DFT results

With HSE06 with spin–orbit coupling, we obtain for electrons in Ca<sub>2</sub>P<sub>2</sub>Se<sub>6</sub> in No. 14 a thermopower at 600 K for a doping level of 1e+18 cm⁻³ of -712 μV K⁻¹, a thermopower at 600 K for a doping level of 1e+19 cm⁻³ of -514 μV K⁻¹, a thermopower at 600 K for a doping level of 1e+20 cm⁻³ of -318 μV K⁻¹ and a thermopower at 600 K for a doping level of 1e+21 cm⁻³ of -133 μV K⁻¹.
With r2SCAN meta-GGA, we obtain for LaAu<sub>4</sub>In<sub>3</sub> intermetallic in No. 166 a bulk modulus of 75 GPa.
With r2SCAN+rVV10, we obtain for amorphous Hf85Zr15 oxide (remark: a learned potential made the glass) a dielectric constant (electronic part) of 4.53 and a relative permittivity ε<sub>r</sub> (static) of 22.7.
With r2SCAN meta-GGA, we obtain for SrZn<sub>2</sub>Al<sub>2</sub> intermetallic in No. 139 a shear modulus of 30.5 GPa, a tensile modulus of 77.7 GPa, a Poisson's ratio of 0.27, a calculated density of 4.30 g/cm³, a bulk modulus of elasticity of 57.1 GPa and a universal anisotropic index of 0.32.